First-principles data

hexagonal CuLiSi (P63/mmc, #194) / r²SCAN / cell volume (6 atoms) 77.10 Å³